Computed values

r2SCAN+D3(BJ) predicts that Zn$_{4}$STe$_{3}$ (P3m1) has a volume of the unit cell of 206.4 Å³, a number of formula units Z of 1 and a volume per atom of 25.80 Å³. r²SCAN predicts that Cs$_{3}$Tm(PO$_{4}$)$_{2}$ (P$\bar{3}$m1) has a volume of the unit cell (14 atoms) of 243.2 Å³.